SevenNet-0 (machine-learned potential) run on ordered Ga0.25Al0.25In0.5Sb [Cm] finished: unit cell volume (16 atoms) = 532.5 Å³
r2SCAN run on magnesium cadmium zinc oxide Mg30CdZnO32 [P4/mmm] finished: cell volume (Z = 1) = 604.8 Å³, volume per atom = 9.450 Å³
r2SCAN run on Sr2Mg2Rh intermetallic [P21/m] finished: volume of the conventional unit cell = 315.6 Å³, number of formula units Z = 2
r2SCAN run on copper tantalum selenide CuTa2Se4 [Pmn21] finished: unit cell volume (Z = 2) = 287.4 Å³, volume per atom = 20.53 Å³
PET-OMat-S (machine-learned potential) run on N2 Nb4 S1 Sn1 [P-6m2] finished: unit cell volume = 119.0 Å³, number of formula units Z = 1
vdW-DF2 run on GeSi7 [R3] finished: volume of the conventional unit cell (hexagonal axes) = 489.1 Å³, number of formula units Z = 3
PBEsol run on delta-AuSn [P63/mmc] finished: cell volume V = 90.21 Å³, number of atoms in the cell = 4
SOGGA11 run on Ti3GeN2 [P63/mmc] finished: unit cell volume (Z = 2) = 143.3 Å³
LDA run on indium bismuth nitride In4Bi3N [P-43m] finished: unit cell volume (Z = 1) = 237.5 Å³
MEAM (force field) run on MnFe2 intermetallic [P-3m1] finished: unit-cell volume (Z = 1) = 35.74 Å³, volume per atom = 11.91 Å³
PBE+D3(BJ) run on ordered MoSe0.5S1.5 [Cm] finished: conventional cell volume = 429.1 Å³, number of atoms in the cell = 24
MACE-MPA-0 (machine-learned potential) run on Sr2IrNiO6 [I4/m] finished: unit-cell volume = 253.7 Å³, number of atoms in the cell = 20
r2SCAN run on GaAl12 [P-1] finished: unit-cell volume (26 atoms) = 415.7 Å³, volume per atom = 15.99 Å³
r2SCAN+rVV10 run on K3Pb2ZrS6 [C2/m] finished: volume of the unit cell = 620.9 Å³, number of formula units Z = 2
PET-OMAD-S (machine-learned potential) run on CsCl-type YAu finished: volume of the conventional unit cell (Z = 1) = 44.64 Å³
r2SCAN run on zirconium palladium platinum arsenide Zr3PdPt3As4 [Cm] finished: unit cell volume (22 atoms) = 455.1 Å³
PBEsol run on Mg2NiO3 [Immm] finished: unit cell volume (Z = 2) = 109.6 Å³
PBEsol+D3(BJ) run on double perovskite MgLa2GeO6 finished: volume of the unit cell (hexagonal axes) = 343.1 Å³, number of atoms in the cell = 30
HSE06 run on Ba2Cu2STeSe [Cm] finished: unit cell volume = 368.9 Å³, number of atoms in the cell = 14
PBE run on Pb3ZrTi2O9 [Cmm2] finished: volume of the conventional unit cell = 429.3 Å³, number of formula units Z = 2
r2SCAN+rVV10 run on Ba2 Br6 Ge1 [P31m] finished: volume of the unit cell (9 atoms) = 283.2 Å³
HSE06 run on ordered Sn0.875Ge0.125O2 [Immm] finished: conventional cell volume (48 atoms) = 560.2 Å³, volume per atom = 11.67 Å³
r2SCAN run on sodium magnesium arsenide NaMgAs [P-6m2] finished: volume of the conventional unit cell = 77.05 Å³, number of formula units Z = 1
PBEsol run on LiAg6Al intermetallic [P4/mmm] finished: cell volume (8 atoms) = 128.5 Å³, volume per atom = 16.07 Å³